Crystal; System; Functional; Remark; Result
H_i at the CoSi₂(110)/Si(110) interface; 1.59×10¹⁴ per cm²; r²SCAN; "the contact is strongly strained; an idealized interface; this method failed its lab check"; "impurity energy at the interface relative to the Si interior -1.69 eV; impurity segregation energy (interface minus bulk CoSi₂) -0.87 eV; energy to move the dopant from the silicon interior to the CoSi₂ interior -0.82 eV"
hafnium substitution for nickel at the NiSi(101)/Si(111) interface; 1.95×10¹⁴ per cm²; r²SCAN; "another sort of site lies lower; a lone dopant may differ; an idealized interface; this method failed its lab check"; "impurity segregation energy (interface minus bulk NiSi) -2.11 eV; ΔSBH for electrons (doped − undoped) 0.10 eV"